Computed values

r2SCAN predicts that the (110) cubic Fe8Rh7Ag surface in Pm-3m, #221 has a surface energy of 1.9 J/m².

SevenNet-l3i5 (machine-learned potential) predicts that the (100) surface of Fe3Ni4Ga in I4/mmm (8.8 Å film) has a surface energy of 2.0 J/m².